DFT results

* Na₂BaSiTe₄ (space group #121): SCAN cell volume V (16 atoms) 558.7 Å³